First-principles data

compound & space group & method & unit cell volume (Z = 1) [Å³] \\
\hline
Cd2 Ti1 Zn1 & #123 & optB86b-vdW & 71.97 \\